DFT results

Stillinger-Weber (force field) predicts that Cd$_{3}$Se$_{3}$TeZn [Cm] has a volume of the unit cell of 445.6 Å³ and a number of atoms in the cell of 16.
r2SCAN predicts that yttrium copper silicide (YCu$_{4}$Si$_{2}$) [Cmmm] has a volume of the conventional unit cell (14 atoms) of 202.3 Å³.
LDA predicts that indium gallium aluminum nitride (In$_{3}$Ga$_{2}$Al$_{2}$N$_{7}$) [I$\bar{4}$m2] has a conventional cell volume (28 atoms) of 350.1 Å³.
PET-OMat-S (machine-learned potential) predicts that LiYPdSn [F-43m] has a unit cell volume of 307.5 Å³ and a number of atoms in the cell of 16.
HSE06 gives Fr$_{2}$I$_{5}$NbSe [I4mm] a unit cell volume of 820.9 Å³ and a number of formula units Z of 2.
r2SCAN gives cesium silver bromide (CsAgBr$_{2}$) [P4/nmm] a unit-cell volume of 288.4 Å³ and a number of formula units Z of 2.
r2SCAN predicts that the Fe-Pt compound FePt$_{8}$ [I4/mmm] has a volume of the unit cell of 270.8 Å³ and a number of atoms in the cell of 18.
PET-OMat-S (machine-learned potential) gives GeN$_{4}$Si$_{2}$ [Pm] a unit-cell volume of 157.8 Å³ and a number of formula units Z of 2.
PBE gives rhombohedral CNi$_{3}$ a unit cell volume (hexagonal axes, Z = 6) of 237.8 Å³.
AFQMC gives perovskite KZnF₃ a unit cell volume of 66.70 Å³ and a number of atoms in the cell of 5.
r2SCAN gives BaTiIr [P4/nmm] a unit cell volume (6 atoms) of 180.2 Å³.
PBE predicts that Te [Cmcm] has a conventional cell volume (4 atoms) of 154.0 Å³.
r2SCAN gives scandium niobium silicide (Sc$_{2}$Nb$_{3}$Si$_{4}$) [P2$_{1}$/c] a unit-cell volume (18 atoms) of 302.2 Å³ and a volume per atom of 16.79 Å³.
r2SCAN predicts that the Ti-Cu-In compound Ti$_{2}$Cu$_{5}$In [R$\bar{3}$m] has a cell volume (hexagonal axes, Z = 3) of 329.8 Å³ and a volume per atom of 13.74 Å³.
r2SCAN predicts that HfTi2VO8 [Cm] has a cell volume V of 299.0 Å³, a number of atoms in the cell of 24 and a volume per atom of 12.46 Å³.
GFN1-xTB (tight binding) gives the Rh-Li compound Rh$_{7}$Li [Fm$\bar{3}$m] a cell volume of 435.7 Å³ and a number of formula units Z of 4.
r2SCAN predicts that zinc gallium aluminum oxide (ZnGaAlO$_{4}$) [P4$_{1}$22] has a cell volume V (28 atoms) of 276.1 Å³.
MACE-MPA-0 (machine-learned potential) predicts that Pt3Ag2 [I4/mmm] has a volume of the conventional unit cell of 164.3 Å³ and a number of atoms in the cell of 10.
r2SCAN predicts that As$_{3}$GaIn$_{3}$Sb [P4/mmm] has a unit cell volume (8 atoms) of 189.1 Å³.
r2SCAN gives the Ta-Au compound TaAu$_{2}$ [I4/mmm] a unit cell volume of 316.6 Å³ and a number of formula units Z of 6.
revPBE predicts that InBP2 [P3m1] has a unit cell volume (4 atoms) of 75.50 Å³ and a volume per atom of 18.88 Å³.
r2SCAN predicts that La2Cd3Sn3O12 [P1] has a unit cell volume (20 atoms) of 264.8 Å³.
r²SCAN+U predicts that barium cerium oxide (Ba$_{2}$Ce$_{2}$O$_{5}$) [Pbam] has a unit cell volume (18 atoms) of 355.9 Å³.
MACE-MPA-0+D3(BJ) (machine-learned potential) gives InSbSe$_{3}$ [Cmc2$_{1}$] a volume of the unit cell of 526.3 Å³ and a number of formula units Z of 4.